With r2SCAN+D4, we obtain for H6NPS2 (Cmme, no. 67) a unit cell volume (40 atoms) of 490.4 Å³.
With DFT (r2SCAN), we obtain for the Y-Ni-Pt compound Y4Ni3Pt (Pm, no. 6) a unit-cell volume (Z = 1) of 165.4 Å³.
With DFT (r2SCAN), we obtain for magnesium manganese zirconium sulfide (MgMnZrS4) (Imma, no. 74) a cell volume of 603.7 Å³ and a number of atoms in the cell of 28.
Calculations on cesium indium bromide (CsInBr2) (P4/mmm, no. 123) with vdW-DF-cx yield a unit cell volume (4 atoms) of 135.8 Å³.